formula, space group, case, lab value, method, remark, result
PdSnBiSb, Pm, on the lattice of NiSnBiSb, -, PBEsol+DMFT, -, Sommerfeld constant 4.580 mJ/(mol K²)
Ti2AuGa, "I4/mmm, tetragonal", -, -, "PET-OMat, harmonic, on a structure that the potential relaxed and DFT didn't", -, MLIP ratio of the top to the bottom of the first phonon gap (1 if gapless) 1; zero-point energy from a machine-learned potential 27.7 meV/atom; vibrational contribution to the entropy at T = 298 K (ML potential) 145.2 J/(mol K)
anatase TiO2, I41/amd, -, "standard entropy = 49.92 J/(mol K) (anatase, 298 K)", r2SCAN meta-GGA, -, third-law entropy at 298.15 K 49.68 J/(mol K)
amorphous Hf21.5Si13.3Al4.3O30.4N30.4, -, -, -, r²SCAN+rVV10, a learned potential made the glass, vibrational entropy S_vib at 300 K 2.03 k_B per atom; vibrational zero-point energy 84.0 meV/atom
MgAl(HPO4)(PO4)·2H2O, "P21, monoclinic", -, -, r2SCAN meta-GGA, -, Cv(50 K) 34 J/(mol K); Cv(100 K) 99 J/(mol K); Cv(200 K) 198 J/(mol K); Cv(298 K) 262 J/(mol K); Cv(600 K) 361 J/(mol K); Cv(1000 K) 408 J/(mol K)
amorphous 77.3SiO2-15.3Li2O-7.4Na2O (mol%), -, -, -, r²SCAN+rVV10, a learned potential made the glass, vibrational entropy S_vib at 300 K 1.86 k_B per atom; vibrational zero-point energy 94.9 meV/atom
Sc4TaCo5, P4/mmm, -, -, r2SCAN meta-GGA, -, energy above hull (E_hull) 16 meV/atom; atomization energy per atom 5.06 eV/atom; DOS at the Fermi level 0.40 per eV per atom; unrenormalised electronic heat capacity coefficient 9.5 mJ/(mol K²); density 7.09 g cm⁻³; energy of formation including the spin-orbit interaction -0.293 eV/atom
Mn2SiGe, "P21, monoclinic", +0.8% equibiaxial strain in (001), -, PBEsol+DMFT, -, Sommerfeld constant 28.068 mJ/(mol K²)
orthorhombic LaTiO3, "Pnma, orthorhombic", +0.8% uniaxial strain parallel to [001], -, PBEsol+DMFT, -, Sommerfeld constant 13.255 mJ/(mol K²)
TaNbZn, "Cmme, orthorhombic", -, -, r2SCAN meta-GGA, -, energy above hull (E_hull) 107 meV/atom; atomization energy per atom 5.31 eV/atom; DOS at the Fermi level 0.77 per eV per atom; unrenormalised electronic heat capacity coefficient 5.43 mJ/(mol K²); density 11.15 g cm⁻³; energy of formation including the spin-orbit interaction -0.024 eV/atom
CaMgAg, "P-62m, hexagonal", -, -, r2SCAN meta-GGA, -, energy above hull (E_hull) 9 meV/atom; atomization energy per atom 2.48 eV/atom; DOS at the Fermi level 0.52 per eV per atom; unrenormalised electronic heat capacity coefficient 3.69 mJ/(mol K²); density 3.83 g cm⁻³
TiNb2C3, "C2/m, monoclinic", -, -, r²SCAN+DMFT at 600 K with a fixed double counting, -, "percentage of magnetic-ion-derived states at the poorer edge of the DMFT gap Eg, reported as 0 if Eg is zero or set by a wide band 0.00 %; electronic heat capacity coefficient by DMFT 4.8 mJ/(mol K²)"